First-principles data

Compound  Symmetry  Functional  V/N [Å³/atom]
trigonal Zn4CoMgO6  P3, no. 143  SevenNet-l3i5 (machine-learned potential)  12.4
YHf3N5  P63/mmc  DFT (r2SCAN)  13.3